When negative charge carriers (e⁻) in orthorhombic PtSrO3 (Cmcm) is calculated with r²SCAN + SOC (remark: The undoped crystal's own electrons and holes change the coefficient by 10 μV/K or more up to 10¹⁸ per cm³ at 900 K, and the second set's often at heavier doping and lower temperature too. Those values hang on the gap, and on giving electrons and holes the same relaxation time. r2SCAN usually makes a gap too narrow. HSE06 gives these bands a gap of 2.86 eV), the peak relaxation-time-normalized power factor at 300 K is 27 ×10¹⁰ W/(m K² s), the peak relaxation-time-normalized power factor at 600 K is 54 ×10¹⁰ W/(m K² s) and the peak relaxation-time-normalized power factor at 900 K is 68 ×10¹⁰ W/(m K² s).
When monoclinic SnCeBr6 (C2/m) is calculated with r²SCAN+rVV10, the E_f is -1.38 eV per atom.
When columbite-type nickel metavanadate (at 600 kelvin) is calculated with r²SCAN+U, the 50% quantile of the κ_L-weighted phonon frequency distribution is 82 cm-1 and the 90% quantile of the κ_L-weighted phonon frequency distribution is 254 cm-1.
We ran r²SCAN+rVV10 on orthorhombic Si2Se (Cmcm) (at 600 kelvin) and found that its median group velocity of heat-carrying phonons along the direction of highest thermal conductivity is 2.9 km/s and its median relaxation time of heat-carrying phonons along the highest-κ direction is 8.7 ps.
When rock-salt hafnium carbide (Fm-3m) is calculated with r2SCAN, the phonon cutoff energy is 88 meV.
We ran r²SCAN+SOC on rhombohedral AgCu3LuMg (R3m) and found that its N(E) within ~0.2 eV of E_F is 0.469 states/eV per atom.
When orthorhombic GaPdSc (Pnma) is calculated with r2SCAN, the relative increase in electrical resistivity with temperature at 300 K is 0.35 % per K, the electrical resistivity at 77 K is 8.2 μΩ cm, the 300 K resistivity of a 8 nm line along the most conductive of the three axes is 43 μΩ cm, the current-weighted carrier mean free path ℓ (300 K) is 4.0 nm, the Drude relaxation time at 300 K is 5.8 fs and the electronic thermal conductivity from the Wiedemann–Franz law at 300 K is 19 W m-1 K-1.
We ran r²SCAN+rVV10 on amorphous silicon aluminum oxynitride (Al/(Si+Al) = 0.05, N/(N+O) = 0.85) (remark: a learned potential made the glass) and found that its density ρ is 2.964 g cm⁻³, its tensile modulus is 229.093 GPa, its average cation coordination is 4.008, its average bond length is 1.735 Å and its energy of formation from the elements is -1.321 eV per atom.